Computed values

r²SCAN with HSE06 band edges gives O vacancy in K5Na3Mo4O16 in P1 (site 1a at 0.76 0.05 0.67) (remark: further charges may be stable) a zero phonon line (hole capture at charge 0) of 3.77 eV, a relaxation energy (hole capture at charge 0) of 1.59 eV, an emission peak if radiative (hole capture at charge 0) of 2.18 eV and an emission width at 300 K (hole capture at charge 0) of 0.72 eV.
r²SCAN+U shifted to the HSE06 gap predicts that orthorhombic CuNiF5 in Immm has a refractive index at long wavelengths of 1.95, an electronic permittivity of 3.78, a refractive index at 589 nm of 2.21, a birefringence at long wavelengths of 0.272, a birefringence at 589 nm of 0.523 and an onset of direct absorption at 1 per μm of 2.75 eV.